Formula, Symmetry, Method, Remark, Result
La3SmN4, P2/c, r²SCAN, 4f levels left out, energy above hull 21 meV/atom; density 7.18 g/cm³
Cs2USbS6, R-3m, r²SCAN+rVV10, -, energy above hull 57 meV/atom; cohesive energy 4.02 eV/atom; density 4.69 g/cm³; formation energy with spin-orbit coupling -1.148 eV/atom
YPSe2S2, P-1, r²SCAN+rVV10, -, energy above hull 5 meV/atom; cohesive energy 4.35 eV/atom; density 3.80 g/cm³
BaInSb, Cm, r²SCAN+rVV10, -, energy above hull 61 meV/atom; cohesive energy 3.41 eV/atom; density 5.94 g/cm³; formation energy with spin-orbit coupling -0.857 eV/atom